| Compound | Space group | Case | Method | Remark | Result |
|---|---|---|---|---|---|
| HgV4Te8 | F-43m, no. 216 | - | r²SCAN+rVV10 | - | ⟨V_Bader⟩(Hg) 27.2 Å3; ⟨V_Bader⟩(V) 11.9 Å3; ⟨V_Bader⟩(Te) 34.1 Å3 |
| Ca2Pt3O8 | R-3m, no. 166 | chlorine at the oxygen position (Cl(O)), Wyckoff 6c, x = 0, y = 0, z = 0.1 | r²SCAN with HSE06 band edges | further charges may be stable | zero-phonon line for hole capture in charge state -1 1.78 eV; reorganization energy for hole capture by the q = -1 defect 0.77 eV; average vibrational quantum for hole capture by a center of charge -1 19 meV; lower-bound estimate of the Huang–Rhys parameter S for hole trapping in charge state -1 39.8; classical nonradiative hole-trapping barrier (defect charge -1 before capture) 0.33 eV; emission peak energy for radiative hole capture in charge state -1 1.01 eV |
| NaAg3TiTe4 | P-43m, no. 215 | - | PBEsol | - | hole effective mass (harmonic mean over directions) 0.441 m0 |
| Al2O3 | Pna21 | Al vacancy, site 4a at 0.18 0.35 0.2 | HSE06 | - | E(+/2+) - E_VBM 0.78 eV; E_CBM - E(+/2+) 6.22 eV; E(2-/+) - E_VBM 1.67 eV; E_CBM - E(2-/+) 5.33 eV; E(3-/2-) - E_VBM 1.85 eV; E_CBM - E(3-/2-) 5.15 eV |
| FeCo2Ir9 | P4/mmm | - | r2SCAN | - | intraband plasma frequency 4.58 eV; rms Fermi velocity ⟨v_F²⟩^(1/2) 3.60 ×10⁵ m/s; bulk resistivity × electron mean free path 9.40 ×10⁻¹⁶ Ω m²; lowest free-carrier plasma energy 3.70 eV; largest principal plasma frequency 4.97 eV; ρλ along the most favorable axis 8.23 ×10⁻¹⁶ Ω m² |
| 1T-NiTe2 | P-3m1 | - | rVV10 | - | softest optical mode frequency at q = 0 (negative if unstable) 74.42 1/cm |
| Ba2MgC6O6N6 | R-3, no. 148 | sulfur at the nitrogen position (S(N)) | r²SCAN with HSE06 band edges | further charges may be stable | PL band width W(300 K) for hole capture by the 0 state 0.66 eV |
| Bi14Mo5O36 | C2 | holes | HSE06 | The holes are so heavy that they may hop rather than move in bands, which the calculation assumes | S at carrier concentration 1e+18 cm⁻³ and T = 900 K 838 μV/K; S at carrier concentration 1e+19 cm⁻³ and T = 900 K 639 μV/K; S at carrier concentration 1e+20 cm⁻³ and T = 900 K 441 μV/K; S at carrier concentration 1e+21 cm⁻³ and T = 900 K 243 μV/K |
| TlBa2Ca3Cu4O11 | Pmm2 | - | r2SCAN | - | mean atomic volume 13 Å3/atom |
| Nb2NiSe4 | C2/m, no. 12 | - | r2SCAN | - | distance between the nearest nickel and selenium atoms 2.50 Å; distance between the nearest niobium and selenium atoms 2.56 Å |
| CdAt2 | P42/nmc | - | r²SCAN+D3(BJ) | - | softest optical mode frequency at q = 0 (negative if unstable) 19.90 1/cm |
| Sc2NiIr | Fm-3m | - | r2SCAN | - | CIELAB lightness 68; a* 13; CIELAB b* 8; CIELAB chroma 15 |